KCr2O4 [P2/m] was studied in r2SCAN+U, where its hyperbolic bandwidth equals 0.56 eV and its average imaginary part of the interband relative permittivity (800–2500 nm) equals 1.8.
nickel palladium selenide (NiPdSe4) [P2/m] was studied in r2SCAN+rVV10, where its hyperbolic bandwidth equals 0.00 eV and its average imaginary part of the interband relative permittivity (800–2500 nm) equals 40.
Within r2SCAN, the Mg-Ru-Ga compound Mg6RuGa2 [P-62m] is found to have a hyperbolic bandwidth of 0.00 eV and an average imaginary part of the interband relative permittivity (800–2500 nm) of 57.
Within r2SCAN, SrPtAu [Imma] is found to have a hyperbolic bandwidth of 0.00 eV and an average imaginary part of the interband relative permittivity (800–2500 nm) of 41.